## CuC4N6 (space group P42/mnm)
r2SCAN meta-GGA results
unit cell volume: 346.2 Å³
number of atoms in the cell: 22
volume per atom: 15.74 Å³

## wurtzite aluminum nitride (space group P6<sub>3</sub>mc, no. 186)
LAK results
unit cell volume: 41.88 Å³
number of formula units Z: 2
volume per atom: 10.47 Å³

## Cr4Ni (space group Fmmm)
DFT (PBEsol) results
unit cell volume: 219.5 Å³
number of atoms in the cell: 20
volume per atom: 10.98 Å³

## tetragonal Cu<sub>2</sub>Ta (space group I4/mmm, no. 139)
MACE-MPA-0 (machine-learned potential) results
unit cell volume: 84.33 Å³
number of formula units Z: 2

## orthorhombic Sr<sub>6</sub>AsPSb<sub>2</sub> (space group Pmm2, no. 25)
PET-MAD-S 1.6+D3(BJ) (machine-learned potential) results
unit cell volume: 342.9 Å³
number of formula units Z: 1
volume per atom: 34.29 Å³

## cubic BaTiO3 (space group Pm-3m)
rigid-ion Morse (force field) results
unit cell volume (Z = 1): 64.12 Å³
volume per atom: 12.82 Å³

## trigonal Sn<sub>2</sub>Ge<sub>7</sub>Pb<sub>3</sub> (space group P3m1, no. 156)
DFT (PBE) results
unit cell volume (Z = 1): 366.3 Å³

## Bi4S3Te3 (space group R3m)
PBE+D3(BJ) results
unit cell volume (hexagonal axes, 30 atoms): 875.3 Å³
volume per atom: 29.18 Å³

## hexagonal HfBeSi (space group P6<sub>3</sub>/mmc, no. 194)
PET-OMAD-S (machine-learned potential) results
unit cell volume: 83.02 Å³
number of formula units Z: 2

## tetragonal ZrLa<sub>2</sub>N<sub>2</sub>Se<sub>2</sub> (space group I4/mmm, no. 139)
r2SCAN meta-GGA results
unit cell volume (Z = 2): 284.8 Å³

## monoclinic GaAl<sub>3</sub>Hg<sub>2</sub>Te<sub>8</sub> (space group C2, no. 5)
r2SCAN meta-GGA results
unit cell volume: 922.3 Å³
number of formula units Z: 2

## cubic CoV<sub>3</sub> (space group Pm-3n, no. 223)
PET-OMat-S (machine-learned potential) results
unit cell volume (8 atoms): 100.4 Å³
volume per atom: 12.55 Å³